Simulation summary

When Cs2In2O3 (R32) is calculated with DFT-HSE06, the calculated direct band gap is 2.33 eV.

We ran DFT-HSE06 on Na4CuAuAs2 (C2/m) and found that its calculated direct band gap is 1.09 eV, its calculated E_gap with SO coupling is 0.97 eV and its calculated min. direct gap (incl. SOC) is 1.04 eV.

We ran r2SCAN+rVV10 on C13H11CoNO6 (P-1) and found that its calculated direct band gap is 1.65 eV.

We ran DFT-HSE06 on AlO8VW2 (P2/c) and found that its calculated direct band gap is 1.47 eV.

We ran DFT-HSE06 on Mn3O8Ta (C2/m) and found that its calculated direct band gap is 1.36 eV, its ρ is 6.47 g/cm³ and its signed distance to the hull of all other phases (positive above) is 36 meV per atom.

When AsGe3P2 (C2/m) is calculated with DFT-HSE06, the calculated direct band gap is 1.28 eV and the calculated E_gap with SO coupling is 1.12 eV.

We ran DFT-HSE06 on CoGe2IrTa2 (Pm) and found that its calculated direct band gap is 1.70 eV, its calculated E_gap with SO coupling is 1.44 eV and its calculated min. direct gap (incl. SOC) is 1.58 eV.

When Ga2I8Pd (C2/m) is calculated with DFT-HSE06, the calculated direct band gap is 2.08 eV, the calculated E_gap with SO coupling is 1.73 eV and the calculated min. direct gap (incl. SOC) is 1.93 eV.

When C6H6N6O3 (P21/m) is calculated with r2SCAN+rVV10, the calculated direct band gap is 2.42 eV.

When AlFeLa2O6 (R-3) is calculated with DFT-HSE06, the calculated direct band gap is 3.72 eV.

When ordered CuI0.75Br0.25 (Cm) is calculated with DFT-HSE06, the calculated direct band gap is 1.67 eV.

We ran DFT-HSE06 on C18H24K2O8S2 (P-1) and found that its calculated direct band gap is 5.16 eV and its calculated E_gap with SO coupling is 5.13 eV.

We ran DFT-HSE06 on FeLuO6Sr2 (Fm-3m) and found that its calculated direct band gap is 2.61 eV.

When CsH6InRu (P312) is calculated with DFT-r2SCAN, the calculated direct band gap is 2.47 eV.

We ran DFT-HSE06 on Li3PuSe3 (R-3) and found that its calculated direct band gap is 2.61 eV.

When EuO8Sr2V2 (R-3m) is calculated with DFT-HSE06, the calculated direct band gap is 1.65 eV.